DFT results

Compound & Symmetry & Theory & Result \\
\hline
C$_{6}$H$_{5}$Ag$_{2}$BrO$_{5}$S & P2$_{1}$/c & r2SCAN+rVV10 & H–O nearest-neighbor distance 0.98 Å; H–C nearest-neighbor distance 1.08 Å; C–O nearest-neighbor distance 1.32 Å; first-neighbor distance r(C–C) 1.38 Å; O–S nearest-neighbor distance 1.46 Å; C–Br nearest-neighbor distance 1.90 Å \\
SrLaMnTiO$_{6}$ & Pc & r2SCAN+U & Mn–O nearest-neighbor distance 1.89 Å; Ti–O nearest-neighbor distance 1.94 Å; La–O nearest-neighbor distance 2.46 Å; Sr–O nearest-neighbor distance 2.51 Å \\
RaLa$_{2}$PtO$_{5}$ & P4/mbm & r²SCAN & Pt–O nearest-neighbor distance 2.02 Å; La–O nearest-neighbor distance 2.36 Å; Ra–O nearest-neighbor distance 2.99 Å \\
Sc$_{2}$Co$_{3}$Zn & R$\bar{3}$m & r²SCAN & first-neighbor distance r(Co–Co) 2.45 Å; Co–Zn nearest-neighbor distance 2.53 Å; Sc–Co nearest-neighbor distance 2.86 Å \\
Zr$_{3}$Rh$_{2}$In$_{3}$ & P$\bar{6}$2m & r²SCAN & Zr–Rh nearest-neighbor distance 2.78 Å; Rh–In nearest-neighbor distance 2.93 Å \\
Na$_{2}$TlCdF$_{8}$ & Pmmm & r²SCAN & Tl–F nearest-neighbor distance 2.25 Å; Cd–F nearest-neighbor distance 2.27 Å; Na–F nearest-neighbor distance 2.37 Å \\
La$_{3}$RhGa$_{3}$ & C2/m & r²SCAN & Rh–Ga nearest-neighbor distance 2.55 Å; first-neighbor distance r(Ga–Ga) 2.61 Å; La–Rh nearest-neighbor distance 3.07 Å; La–Ga nearest-neighbor distance 3.16 Å \\
iron(III) tantalate (FeTaO$_{4}$) & C2/m & r2SCAN+U & Ta–O nearest-neighbor distance 1.82 Å; Fe–O nearest-neighbor distance 1.90 Å \\
WO(SO$_{4}$)$_{2}$ & P2$_{1}$/c & r2SCAN+rVV10 & S–O nearest-neighbor distance 1.41 Å; W–O nearest-neighbor distance 1.67 Å \\
TiPd$_{2}$Al$_{3}$ & P4/mmm & r²SCAN & Pd–Al nearest-neighbor distance 2.62 Å; Ti–Al nearest-neighbor distance 2.81 Å \\
CaTiSb$_{3}$ & Pbcm & r2SCAN+rVV10 & Ti–Sb nearest-neighbor distance 2.76 Å; first-neighbor distance r(Sb–Sb) 3.05 Å; Ca–Sb nearest-neighbor distance 3.28 Å \\
ordered Mg$_{0.75}$Hg$_{0.25}$ & P6$_{3}$/mmc & r²SCAN & Mg–Hg nearest-neighbor distance 2.78 Å \\